* LaV3O9 (space group No. 11), n-type conduction: HSE06 + spin-orbit coupling Seebeck coefficient S at T = 300 K and doping concentration 1e+18 cm⁻³ -712 uV/K, Seebeck coefficient S at T = 300 K and doping concentration 1e+19 cm⁻³ -514 uV/K, Seebeck coefficient S at T = 300 K and doping concentration 1e+20 cm⁻³ -318 uV/K, Seebeck coefficient S at T = 300 K and doping concentration 1e+21 cm⁻³ -134 uV/K
* CuAlSeS (space group Cc), holes: r2SCAN + spin-orbit coupling Seebeck coefficient S at T = 300 K and doping concentration 1e+18 cm⁻³ 511 uV/K, Seebeck coefficient S at T = 300 K and doping concentration 1e+19 cm⁻³ 317 uV/K, Seebeck coefficient S at T = 300 K and doping concentration 1e+20 cm⁻³ 151 uV/K, Seebeck coefficient S at T = 300 K and doping concentration 1e+21 cm⁻³ 72 uV/K
* TeSe3O (space group No. 1), n-type conduction: HSE06 + spin-orbit coupling Seebeck coefficient S at T = 300 K and doping concentration 1e+18 cm⁻³ -588 uV/K, Seebeck coefficient S at T = 300 K and doping concentration 1e+19 cm⁻³ -391 uV/K, Seebeck coefficient S at T = 300 K and doping concentration 1e+20 cm⁻³ -206 uV/K, Seebeck coefficient S at T = 300 K and doping concentration 1e+21 cm⁻³ -68 uV/K
* β-SnS (space group Cmcm), holes: r2SCAN + spin-orbit coupling (remark: The undoped crystal's own electrons and holes change the coefficient by 10 μV/K or more up to 10¹⁸ per cm³ at 600 K and up to 10¹⁹ at 900 K, and the second set's often at heavier doping and lower temperature too. Those values hang on the gap, and on giving electrons and holes the same relaxation time. r2SCAN usually makes a gap too narrow. HSE06 gives these bands a gap of 0.55 eV) Seebeck coefficient S at T = 300 K and doping concentration 1e+18 cm⁻³ 333 uV/K, Seebeck coefficient S at T = 300 K and doping concentration 1e+19 cm⁻³ 156 uV/K, Seebeck coefficient S at T = 300 K and doping concentration 1e+20 cm⁻³ 66 uV/K
* LiTaO3 (space group No. 62), holes in the valence band: r2SCAN + spin-orbit coupling Seebeck coefficient S at T = 300 K and doping concentration 1e+18 cm⁻³ 694 uV/K, Seebeck coefficient S at T = 300 K and doping concentration 1e+19 cm⁻³ 497 uV/K, Seebeck coefficient S at T = 300 K and doping concentration 1e+20 cm⁻³ 304 uV/K, Seebeck coefficient S at T = 300 K and doping concentration 1e+21 cm⁻³ 141 uV/K
* Mg(HSeO3)2 (space group No. 14), holes in the valence band: r2SCAN + spin-orbit coupling (remark: The holes are so heavy that they may hop rather than move in bands, which the calculation assumes) Seebeck coefficient S at T = 300 K and doping concentration 1e+18 cm⁻³ 780 uV/K, Seebeck coefficient S at T = 300 K and doping concentration 1e+19 cm⁻³ 582 uV/K, Seebeck coefficient S at T = 300 K and doping concentration 1e+20 cm⁻³ 383 uV/K, Seebeck coefficient S at T = 300 K and doping concentration 1e+21 cm⁻³ 184 uV/K
* spinel ZnIn2O4 (space group No. 227), n-type conduction: HSE06 + spin-orbit coupling Seebeck coefficient S at T = 300 K and doping concentration 1e+18 cm⁻³ -309 uV/K, Seebeck coefficient S at T = 300 K and doping concentration 1e+19 cm⁻³ -132 uV/K, Seebeck coefficient S at T = 300 K and doping concentration 1e+20 cm⁻³ -35 uV/K
* B-type Sc2O3 (space group C2/m), holes: HSE06 + spin-orbit coupling Seebeck coefficient S at T = 300 K and doping concentration 1e+18 cm⁻³ 593 uV/K, Seebeck coefficient S at T = 300 K and doping concentration 1e+19 cm⁻³ 396 uV/K, Seebeck coefficient S at T = 300 K and doping concentration 1e+20 cm⁻³ 214 uV/K, Seebeck coefficient S at T = 300 K and doping concentration 1e+21 cm⁻³ 94 uV/K
* Li6UO6 (space group No. 166), n-type conduction: HSE06 + spin-orbit coupling (remark: The electrons are so heavy that they may hop rather than move in bands, which the calculation assumes) Seebeck coefficient S at T = 300 K and doping concentration 1e+18 cm⁻³ -805 uV/K, Seebeck coefficient S at T = 300 K and doping concentration 1e+19 cm⁻³ -606 uV/K, Seebeck coefficient S at T = 300 K and doping concentration 1e+20 cm⁻³ -408 uV/K, Seebeck coefficient S at T = 300 K and doping concentration 1e+21 cm⁻³ -204 uV/K
* ilmenite-type ZnGeO3, holes in the valence band: HSE06 + spin-orbit coupling Seebeck coefficient S at T = 300 K and doping concentration 1e+18 cm⁻³ 788 uV/K, Seebeck coefficient S at T = 300 K and doping concentration 1e+19 cm⁻³ 590 uV/K, Seebeck coefficient S at T = 300 K and doping concentration 1e+20 cm⁻³ 392 uV/K, Seebeck coefficient S at T = 300 K and doping concentration 1e+21 cm⁻³ 206 uV/K
* Zn2Ta2O7 (space group No. 15), holes in the valence band: r2SCAN + spin-orbit coupling Seebeck coefficient S at T = 300 K and doping concentration 1e+18 cm⁻³ 685 uV/K, Seebeck coefficient S at T = 300 K and doping concentration 1e+19 cm⁻³ 487 uV/K, Seebeck coefficient S at T = 300 K and doping concentration 1e+20 cm⁻³ 294 uV/K, Seebeck coefficient S at T = 300 K and doping concentration 1e+21 cm⁻³ 131 uV/K
* cubic BaZrO3 (space group No. 221), holes in the valence band: r2SCAN + spin-orbit coupling Seebeck coefficient S at T = 300 K and doping concentration 1e+18 cm⁻³ 741 uV/K, Seebeck coefficient S at T = 300 K and doping concentration 1e+19 cm⁻³ 543 uV/K, Seebeck coefficient S at T = 300 K and doping concentration 1e+20 cm⁻³ 346 uV/K, Seebeck coefficient S at T = 300 K and doping concentration 1e+21 cm⁻³ 160 uV/K
* SrMoO4 (space group Cmcm), electrons: r2SCAN + spin-orbit coupling Seebeck coefficient S at T = 300 K and doping concentration 1e+18 cm⁻³ -555 uV/K, Seebeck coefficient S at T = 300 K and doping concentration 1e+19 cm⁻³ -358 uV/K, Seebeck coefficient S at T = 300 K and doping concentration 1e+20 cm⁻³ -172 uV/K, Seebeck coefficient S at T = 300 K and doping concentration 1e+21 cm⁻³ -51 uV/K
* ordered AgGaTe0.5S1.5 (space group No. 5), holes in the valence band: r2SCAN + spin-orbit coupling Seebeck coefficient S at T = 300 K and doping concentration 1e+18 cm⁻³ 508 uV/K, Seebeck coefficient S at T = 300 K and doping concentration 1e+19 cm⁻³ 320 uV/K, Seebeck coefficient S at T = 300 K and doping concentration 1e+20 cm⁻³ 183 uV/K, Seebeck coefficient S at T = 300 K and doping concentration 1e+21 cm⁻³ 102 uV/K
* Na2TiO3 (space group No. 15), n-type conduction: HSE06 + spin-orbit coupling Seebeck coefficient S at T = 300 K and doping concentration 1e+18 cm⁻³ -638 uV/K, Seebeck coefficient S at T = 300 K and doping concentration 1e+19 cm⁻³ -440 uV/K, Seebeck coefficient S at T = 300 K and doping concentration 1e+20 cm⁻³ -247 uV/K, Seebeck coefficient S at T = 300 K and doping concentration 1e+21 cm⁻³ -90 uV/K
* AgAlO2 (space group No. 194), n-type conduction: r2SCAN + spin-orbit coupling Seebeck coefficient S at T = 300 K and doping concentration 1e+18 cm⁻³ -439 uV/K, Seebeck coefficient S at T = 300 K and doping concentration 1e+19 cm⁻³ -246 uV/K, Seebeck coefficient S at T = 300 K and doping concentration 1e+20 cm⁻³ -90 uV/K
* CaSn4Se5 (space group No. 71), holes in the valence band: HSE06 + spin-orbit coupling Seebeck coefficient S at T = 300 K and doping concentration 1e+18 cm⁻³ 276 uV/K, Seebeck coefficient S at T = 300 K and doping concentration 1e+19 cm⁻³ 115 uV/K, Seebeck coefficient S at T = 300 K and doping concentration 1e+20 cm⁻³ 60 uV/K
* C6H12CaO14P2 (space group No. 2), n-type conduction: r2SCAN + spin-orbit coupling Seebeck coefficient S at T = 300 K and doping concentration 1e+18 cm⁻³ -657 uV/K, Seebeck coefficient S at T = 300 K and doping concentration 1e+19 cm⁻³ -459 uV/K, Seebeck coefficient S at T = 300 K and doping concentration 1e+20 cm⁻³ -261 uV/K, Seebeck coefficient S at T = 300 K and doping concentration 1e+21 cm⁻³ -73 uV/K
* ordered GeTe0.5Se0.5 (space group No. 6), n-type conduction: HSE06 + spin-orbit coupling Seebeck coefficient S at T = 300 K and doping concentration 1e+18 cm⁻³ -306 uV/K, Seebeck coefficient S at T = 300 K and doping concentration 1e+19 cm⁻³ -197 uV/K, Seebeck coefficient S at T = 300 K and doping concentration 1e+20 cm⁻³ -75 uV/K
* Zn3Al2SeS5 (space group No. 146), holes in the valence band: HSE06 + spin-orbit coupling Seebeck coefficient S at T = 300 K and doping concentration 1e+18 cm⁻³ 595 uV/K, Seebeck coefficient S at T = 300 K and doping concentration 1e+19 cm⁻³ 397 uV/K, Seebeck coefficient S at T = 300 K and doping concentration 1e+20 cm⁻³ 207 uV/K, Seebeck coefficient S at T = 300 K and doping concentration 1e+21 cm⁻³ 55 uV/K
* InSb2S4Cl (space group C2/m), holes: r2SCAN + spin-orbit coupling Seebeck coefficient S at T = 300 K and doping concentration 1e+18 cm⁻³ 585 uV/K, Seebeck coefficient S at T = 300 K and doping concentration 1e+19 cm⁻³ 388 uV/K, Seebeck coefficient S at T = 300 K and doping concentration 1e+20 cm⁻³ 204 uV/K, Seebeck coefficient S at T = 300 K and doping concentration 1e+21 cm⁻³ 75 uV/K
* MgSn(SO4)2 (space group No. 12), holes in the valence band: r2SCAN + spin-orbit coupling Seebeck coefficient S at T = 300 K and doping concentration 1e+18 cm⁻³ 662 uV/K, Seebeck coefficient S at T = 300 K and doping concentration 1e+19 cm⁻³ 464 uV/K, Seebeck coefficient S at T = 300 K and doping concentration 1e+20 cm⁻³ 270 uV/K, Seebeck coefficient S at T = 300 K and doping concentration 1e+21 cm⁻³ 98 uV/K
* ZrMoO5 (space group C2/c), holes: HSE06 + spin-orbit coupling Seebeck coefficient S at T = 300 K and doping concentration 1e+18 cm⁻³ 688 uV/K, Seebeck coefficient S at T = 300 K and doping concentration 1e+19 cm⁻³ 489 uV/K, Seebeck coefficient S at T = 300 K and doping concentration 1e+20 cm⁻³ 290 uV/K, Seebeck coefficient S at T = 300 K and doping concentration 1e+21 cm⁻³ 81 uV/K
* Bi4Se5S (space group C2/m), holes: HSE06 + spin-orbit coupling Seebeck coefficient S at T = 300 K and doping concentration 1e+18 cm⁻³ -59 uV/K, Seebeck coefficient S at T = 300 K and doping concentration 1e+19 cm⁻³ 130 uV/K, Seebeck coefficient S at T = 300 K and doping concentration 1e+20 cm⁻³ 216 uV/K, Seebeck coefficient S at T = 300 K and doping concentration 1e+21 cm⁻³ 59 uV/K
* beta-HfNI, n-type conduction: HSE06 + spin-orbit coupling Seebeck coefficient S at T = 300 K and doping concentration 1e+18 cm⁻³ -589 uV/K, Seebeck coefficient S at T = 300 K and doping concentration 1e+19 cm⁻³ -391 uV/K, Seebeck coefficient S at T = 300 K and doping concentration 1e+20 cm⁻³ -193 uV/K, Seebeck coefficient S at T = 300 K and doping concentration 1e+21 cm⁻³ -35 uV/K
* 8H-SiC (space group No. 186), n-type conduction: r2SCAN + spin-orbit coupling Seebeck coefficient S at T = 300 K and doping concentration 1e+18 cm⁻³ -478 uV/K, Seebeck coefficient S at T = 300 K and doping concentration 1e+19 cm⁻³ -283 uV/K, Seebeck coefficient S at T = 300 K and doping concentration 1e+20 cm⁻³ -117 uV/K, Seebeck coefficient S at T = 300 K and doping concentration 1e+21 cm⁻³ -31 uV/K
* half-Heusler ScPdSb (space group F-43m), electrons: HSE06 + spin-orbit coupling Seebeck coefficient S at T = 300 K and doping concentration 1e+18 cm⁻³ -600 uV/K, Seebeck coefficient S at T = 300 K and doping concentration 1e+19 cm⁻³ -403 uV/K, Seebeck coefficient S at T = 300 K and doping concentration 1e+20 cm⁻³ -210 uV/K, Seebeck coefficient S at T = 300 K and doping concentration 1e+21 cm⁻³ -58 uV/K
* AsTeSe3 (space group P21/m), electrons: HSE06 + spin-orbit coupling Seebeck coefficient S at T = 300 K and doping concentration 1e+18 cm⁻³ 2 uV/K, Seebeck coefficient S at T = 300 K and doping concentration 1e+19 cm⁻³ 2 uV/K, Seebeck coefficient S at T = 300 K and doping concentration 1e+20 cm⁻³ 3 uV/K, Seebeck coefficient S at T = 300 K and doping concentration 1e+21 cm⁻³ 5 uV/K
* Ba(BrO3)2·H2O (space group No. 15), holes in the valence band: r2SCAN + spin-orbit coupling (remark: The holes are so heavy that they may hop rather than move in bands, which the calculation assumes) Seebeck coefficient S at T = 300 K and doping concentration 1e+18 cm⁻³ 759 uV/K, Seebeck coefficient S at T = 300 K and doping concentration 1e+19 cm⁻³ 561 uV/K, Seebeck coefficient S at T = 300 K and doping concentration 1e+20 cm⁻³ 362 uV/K, Seebeck coefficient S at T = 300 K and doping concentration 1e+21 cm⁻³ 163 uV/K
* Sr2ZnGe2O7 melilite, n-type conduction: HSE06 + spin-orbit coupling Seebeck coefficient S at T = 300 K and doping concentration 1e+18 cm⁻³ -376 uV/K, Seebeck coefficient S at T = 300 K and doping concentration 1e+19 cm⁻³ -188 uV/K, Seebeck coefficient S at T = 300 K and doping concentration 1e+20 cm⁻³ -56 uV/K
* BaAu2GeTe4 (space group No. 23), n-type conduction: HSE06 + spin-orbit coupling Seebeck coefficient S at T = 300 K and doping concentration 1e+18 cm⁻³ -94 uV/K, Seebeck coefficient S at T = 300 K and doping concentration 1e+19 cm⁻³ -177 uV/K, Seebeck coefficient S at T = 300 K and doping concentration 1e+20 cm⁻³ -42 uV/K
* MoTe2 (space group No. 187), n-type conduction: HSE06 + spin-orbit coupling Seebeck coefficient S at T = 300 K and doping concentration 1e+18 cm⁻³ -590 uV/K, Seebeck coefficient S at T = 300 K and doping concentration 1e+19 cm⁻³ -393 uV/K, Seebeck coefficient S at T = 300 K and doping concentration 1e+20 cm⁻³ -206 uV/K, Seebeck coefficient S at T = 300 K and doping concentration 1e+21 cm⁻³ -68 uV/K